Simulation summary

Q: What does GW (G0W0 from r2SCAN) give for orthorhombic CuLaS2SeSr [#63]?
A: The quasiparticle renormalization factor Z at the CBM is 0.79.